| formula | space group | system | functional | result |
|---|---|---|---|---|
| NaTlNpBr6 | P-31c | - | r2SCAN+U | net moment 0.33 μB/atom |
| Ba3YIn2O6 | P-3m1 | - | r2SCAN | colour CIELAB (L*) 46; colour CIELAB (a*) 1; colour CIELAB (b*) -14; colour CIELAB (C*) 14 |
| AuGa–Ge(111) interface | - | - | r2SCAN | interface energy 0.57 J/m² |
| Ba3Ca2Ge2N6 | C2/c | - | r2SCAN shifted to the HSE06 gap | onset of direct absorption at 1 per μm 3.22 eV; calculated onset above band gap 0.61 eV; onset of direct absorption at 10 per μm 3.62 eV; direct absorption at 589 nm 0.00 per μm; efficiency of an ideal solar cell 0.5 μm thick by direct absorption 2.7 % |
| 2H-TaSe2 | P6_3/mmc | - | r2SCAN+rVV10 | net moment 0.00 μB/atom |
| H-LaBO3 | - | Be on the B site (Be_{B}), in the growth that favours it most | r2SCAN with HSE06 band edges | formation energy with Fermi level in mid gap -0.25 eV |
| In2S3 | I4_1/amd | holes | r2SCAN + SOC | Seebeck coefficient at 900 K (doping 1e+18 per cm³) 718 μV/K; Seebeck coefficient at 900 K (doping 1e+19 per cm³) 525 μV/K; Seebeck coefficient at 900 K (doping 1e+20 per cm³) 327 μV/K; Seebeck coefficient at 900 K (doping 1e+21 per cm³) 136 μV/K |
| WTeSe on Mo0.5W0.5Te2 | - | - | r2SCAN+rVV10 | binding energy 17.45 meV/Å²; spacing 3.691 Å; interface dipole 0.065 eV |